DFT results

[PBEsol+DMFT at 600 K with a fixed double counting] In5CoLa (P4/mmm): magnetic-ion share of the DMFT DOS at the gap edge where that share is smaller (0 if gapless or if a wide band sets the gap) = 0.0 %
[PBEsol+DMFT at 600 K with U = 6.8 eV] tetragonal V2MnO4 (I41/a), u: 6.8, double counting: following, kelvin: 600: magnetic-ion share of the DMFT DOS at the gap edge where that share is smaller (0 if gapless or if a wide band sets the gap) = 82 %
[PBEsol+DMFT at 600 K with a fixed double counting] Fe2ThGe2 (I4/mmm), double counting: fixed, kelvin: 600: magnetic-ion share of the DMFT DOS at the gap edge where that share is smaller (0 if gapless or if a wide band sets the gap) = 0.0 %
[PBEsol+DMFT at 600 K with a fixed double counting] Co4Mn4C (I4/mmm), double counting: fixed, kelvin: 600: magnetic-ion share of the DMFT DOS at the gap edge where that share is smaller (0 if gapless or if a wide band sets the gap) = 0.0 %